crystal & symmetry & system & theory & result \\
\hline
C$_{10}$H$_{10}$Na$_{2}$O$_{8}$S$_{2}$ & P2$_{1}$/c & - & r²SCAN+SOC & hole-band spin splitting 0.00 meV; linear spin-splitting coefficient for holes 0.00 eV Å; spin splitting of the conduction band 0.00 meV; conduction band spin splitting parameter α$_{c}$ 0.00 eV Å \\
K2TeO3 & P-3 & N on O's site & r²SCAN with HSE06 band edges & no. of unpaired electrons for defect charge +3 2; no. of unpaired electrons for defect charge +2 1; no. of unpaired electrons for defect charge +1 0.00; no. of unpaired electrons for defect charge 0 1; no. of unpaired electrons for defect charge -1 0.00 \\
CuIn$_{3}$P$_{2}$S$_{2}$ & P$\bar{4}$m2 & - & HSE06 & calculated smallest direct band-gap energy E$_{g}$,dir 1.06 eV; calculated band gap with SOC 1.06 eV \\
Cd$_{3}$BeSe$_{4}$ & P$\bar{4}$3m & vanadium on the Cd site & r²SCAN+rVV10 with HSE06 band edges & zero-phonon energy for hole capture at a centre of charge 0 1.38 eV; reorganization energy for hole capture by the q = 0 defect 0.45 eV; avg. phonon energy (h⁺ capture at q = 0) 26 meV; lower bound on the Huang–Rhys factor S for hole capture in charge state 0 17.2; ΔE$_{b}$ (classical, nonradiative hole capture, q = 0) 0.48 eV; luminescence peak if a centre of charge 0 captures a hole radiatively 0.93 eV \\
CrZnAl2 & I4/mmm & - & r²SCAN & enthalpy of formation -0.10 eV/atom \\
PbSn3Se4 & R3m & - & HSE06 & calculated smallest direct band-gap energy E$_{g}$,dir 0.20 eV \\
HfTi$_{2}$AlN & Cmcm & - & r²SCAN & free-carrier plasma frequency 3.77 eV; rms Fermi velocity ⟨v_F²⟩^(1/2) 4.25 ×10⁵ m/s; electrical resistivity times electron MFP 15.3 ×10⁻¹⁶ Ω m²; smallest principal plasma frequency 1.98 eV; Drude plasma energy (maximum over directions) 5.55 eV; resistivity–mean free path product along the best axis 7.45 ×10⁻¹⁶ Ω m² \\
cubic LaPt$_{2}$(110) grown on face-centered cubic Au(110), fit 3 & - & - & r²SCAN+rVV10 & separation work 2.83 J m⁻²; shortest interatomic distance across the interface 2.70 Å; work function difference (film minus the substrate) -2.26 eV \\